{"compound": "hexagonal BaSi3", "space_group": "P6_3/mmc", "method": "r2SCAN meta-GGA", "interband ε2 (0.5 eV)": 13, "interband ε2 (0.75 eV)": 8.6, "interband ε2 (1 eV)": 7.7, "interband ε2 (1.25 eV)": 7.3, "interband ε2 (1.5 eV)": 6.2, "interband ε2 (2 eV)": 8.8}